First-principles data

Formula & Space group & Case & Method & Remark & Result \\
\hline
CdMn$_4$Se$_8$ & No. 216 & temperature: 300 & r2SCAN & without scattering by electrons or spins; metallic, and in good metals electrons carry most of the heat; the lattice part leaves out scattering by electrons, so may be too high & κ$_L$ along the highest-κ direction at 300 K (r2SCAN, BTE) 2.63 W/m·K; average LTC at 300 K excluding isotope scattering, from r2SCAN Boltzmann transport calculations 2.65 W/m·K; BTE-calculated LTC along the a axis at 300 K using r2SCAN 2.63 W/m·K; BTE-calculated b-direction phonon thermal conductivity κ$_{ph}$ at 300 K in r2SCAN 2.63 W/m·K; lattice thermal conductivity κ$_L$ in the c direction at 300 K from the phonon BTE with the r2SCAN functional 2.63 W/m·K \\
behierite (tantalum orthoborate) & - & temperature: 300, grain: 20 & r2SCAN & - & κ$_L$ along the highest-κ direction at 300 K (r2SCAN, BTE) 51.97 W/m·K; average LTC at 300 K excluding isotope scattering, from r2SCAN Boltzmann transport calculations 46.26 W/m·K; 4ph scattering rate Γ$_{4ph}$ normalised by the total rate for heat-carrying modes at 300 K (BTE with r2SCAN force constants) 2.3 %; r2SCAN BTE mean free path Λ$_{50}$ at 50% thermal conductivity accumulation at 300 K 188.9 nm; BTE-calculated LTC along the a axis at 300 K using r2SCAN 43.16 W/m·K; BTE-calculated b-direction phonon thermal conductivity κ$_{ph}$ at 300 K in r2SCAN 43.16 W/m·K \\
Sc3MoN4 & P-1 & temperature: 300, grain: 20 & r2SCAN & without scattering by electrons & κ$_L$ along the highest-κ direction at 300 K (r2SCAN, BTE) 23.11 W/m·K; average LTC at 300 K excluding isotope scattering, from r2SCAN Boltzmann transport calculations 20.88 W/m·K; BTE-calculated LTC along the a axis at 300 K using r2SCAN 23.07 W/m·K; BTE-calculated b-direction phonon thermal conductivity κ$_{ph}$ at 300 K in r2SCAN 20.16 W/m·K; lattice thermal conductivity κ$_L$ in the c direction at 300 K from the phonon BTE with the r2SCAN functional 17.82 W/m·K \\
Bi$_3$AsTe$_3$S$_3$ & No. 1 & temperature: 300 & r2SCAN+rVV10 & - & κ$_L$ along the highest-κ direction at 300 K (r2SCAN, BTE) 1.60 W/m·K; average LTC at 300 K excluding isotope scattering, from r2SCAN Boltzmann transport calculations 1.18 W/m·K; 4ph scattering rate Γ$_{4ph}$ normalised by the total rate for heat-carrying modes at 300 K (BTE with r2SCAN force constants) 7.1 %; r2SCAN BTE mean free path Λ$_{50}$ at 50% thermal conductivity accumulation at 300 K 33.9 nm; BTE-calculated LTC along the a axis at 300 K using r2SCAN 0.53 W/m·K; BTE-calculated b-direction phonon thermal conductivity κ$_{ph}$ at 300 K in r2SCAN 1.54 W/m·K \\